First-principles data

DFT (r2SCAN) gives InRh₂Zr in I4/mmm, No. 139 a TCR at 300 K of 0.35 % per K, a ρ(77 K) of 2.5 μΩ-cm, a ρ_wire (8 nm, 300 K, best of three axes) of 7.4 μΩ-cm, a current-weighted electron mean free path at 300 K of 13 nm, a Drude momentum relaxation time at 300 K of 17 fs and an electronic thermal conductivity from the Wiedemann–Franz law at 300 K of 52 W m⁻¹ K⁻¹.
PBEsol+SOC gives AsMgPt₅ in P4/mmm, No. 123 a TCR at 300 K of 0.35 % per K, a ρ(77 K) of 4.2 μΩ-cm, a ρ_wire (8 nm, 300 K, best of three axes) of 40 μΩ-cm, a current-weighted electron mean free path at 300 K of 10 nm, a Drude momentum relaxation time at 300 K of 16 fs and an electronic thermal conductivity from the Wiedemann–Franz law at 300 K of 34 W m⁻¹ K⁻¹.
DFT (r2SCAN) gives CoSiSr in P4/nmm, No. 129 a TCR at 300 K of 0.38 % per K, a ρ(77 K) of 2.4 μΩ-cm, a ρ_wire (8 nm, 300 K, best of three axes) of 27 μΩ-cm, a current-weighted electron mean free path at 300 K of 13 nm, a Drude momentum relaxation time at 300 K of 26 fs and an electronic thermal conductivity from the Wiedemann–Franz law at 300 K of 41 W m⁻¹ K⁻¹.
DFT (r2SCAN) predicts that Pt₂Sn₃ in P6₃/mmc, No. 194 has a TCR at 300 K of 0.34 % per K, a ρ(77 K) of 3.2 μΩ-cm, a ρ_wire (8 nm, 300 K, best of three axes) of 26 μΩ-cm, a current-weighted electron mean free path at 300 K of 11 nm, a Drude momentum relaxation time at 300 K of 10 fs and an electronic thermal conductivity from the Wiedemann–Franz law at 300 K of 49 W m⁻¹ K⁻¹.
PBEsol+SOC gives Pt2Te3 in R-3m a TCR at 300 K of 0.35 % per K, a ρ(77 K) of 4.3 μΩ-cm, a ρ_wire (8 nm, 300 K, best of three axes) of 39 μΩ-cm, a current-weighted electron mean free path at 300 K of 12 nm, a Drude momentum relaxation time at 300 K of 18 fs and an electronic thermal conductivity from the Wiedemann–Franz law at 300 K of 33 W m⁻¹ K⁻¹.
DFT (r2SCAN) gives PaPt₃ in P6₃/mmc, No. 194 a TCR at 300 K of 0.34 % per K, a ρ(77 K) of 5.5 μΩ-cm, a ρ_wire (8 nm, 300 K, best of three axes) of 47 μΩ-cm, a current-weighted electron mean free path at 300 K of 9.4 nm, a Drude momentum relaxation time at 300 K of 16 fs and an electronic thermal conductivity from the Wiedemann–Franz law at 300 K of 28 W m⁻¹ K⁻¹.
DFT (r2SCAN) gives TaV₄W in F4̄3m, No. 216 a TCR at 300 K of 0.41 % per K, a ρ(77 K) of 1.1 μΩ-cm, a ρ_wire (8 nm, 300 K, best of three axes) of 45 μΩ-cm, a current-weighted electron mean free path at 300 K of 21 nm, a Drude momentum relaxation time at 300 K of 36 fs and an electronic thermal conductivity from the Wiedemann–Franz law at 300 K of 62 W m⁻¹ K⁻¹.
DFT (r2SCAN) gives Rh5Zn4Ga in P4/mmm a TCR at 300 K of 0.36 % per K, a ρ(77 K) of 0.81 μΩ-cm, a ρ_wire (8 nm, 300 K, best of three axes) of 15 μΩ-cm, a current-weighted electron mean free path at 300 K of 21 nm, a Drude momentum relaxation time at 300 K of 26 fs and an electronic thermal conductivity from the Wiedemann–Franz law at 300 K of 150 W m⁻¹ K⁻¹.